PdNa2C2 (P-3m1, No. 164) was studied in DFT (r2SCAN), where its band edge's slope at 300 K (conduction edge at a fixed lattice) equals 0.00 meV/K, its band edge's zero point shift (conduction edge at a fixed lattice) equals -19 meV and its band edge's shift at 300 K (conduction edge at a fixed lattice) equals -18 meV.
Within DFT (r2SCAN), orthorhombic YF3 (Pnma, No. 62) is found to have a band edge's slope at 300 K (valence edge at a fixed lattice) of 1.03 meV/K, a band edge's zero point shift (valence edge at a fixed lattice) of 639 meV and a band edge's shift at 300 K (valence edge at a fixed lattice) of 820 meV.
BiSrO3 (P21/c, No. 14) was studied in DFT (r2SCAN), where its band edge's slope at 300 K (conduction edge at a fixed lattice) equals -0.18 meV/K, its band edge's zero point shift (conduction edge at a fixed lattice) equals -110 meV and its band edge's shift at 300 K (conduction edge at a fixed lattice) equals -132 meV.